First-principles data

According to r²SCAN, Y₃Rh₃Zn [Cmcm] has an electric field gradient (EFG) Vzz at zinc nuclei of 8.90 ×10²¹ V/m², an EFG asymmetry parameter η at the Zn site of 0.44, a Zn NQCC (absolute value) of 26.3 MHz and a highest nuclear quadrupole resonance frequency of zinc of 7.60 MHz. At the r²SCAN level, yttrium aluminium monoclinic (YAM) shows a heat of formation of -3.7 eV per atom. At the r2SCAN+rVV10 level, alpha-SnO [P4/nmm] shows a S11 + S12 at 0 K of 5.31 1/TPa and an elastic compliance constant s33 at T = 0 K of 27.6 1/TPa. According to GGA-PBEsol, neutral aluminum on the magnesium site (next to 11 Al and 1 Mg) in Mg₃Al₁₃ [Amm2] (32-atom supercell, Mg-rich conditions) has a formation enthalpy of 0.0 eV. According to r²SCAN, LaCu₈Al₄ [I4/mmm] has a density of states at the Fermi level of 0.40 per eV per atom. According to r²SCAN, Ga₄GeAs₂Se [I-42m] has a heat of formation of -0.4 eV per atom. At the r2SCAN + SOC level, mobile electrons in hexagonal magnesium boron nitride shows a Seebeck coefficient (1e+18 cm⁻³ doping, 900 K) of -506 uV/K, a Seebeck coefficient (1e+19 cm⁻³ doping, 900 K) of -310 uV/K and a Seebeck coefficient (1e+20 cm⁻³ doping, 900 K) of -130 uV/K. At the r2SCAN+rVV10 and r2SCAN level, Bi₂OSe₂ [Cmc2₁] shows a wavenumber of the most intense Raman band of 161 1/cm, an area % of the strongest Raman peak of 17, a scattering efficiency of the most intense Raman band of 6900 ×10⁻⁹ per cm per sr, a combined scattering efficiency of all Raman-active modes of 42000 ×10⁻⁹ per cm per sr and an average electronic contribution to the dielectric constant of 12.23.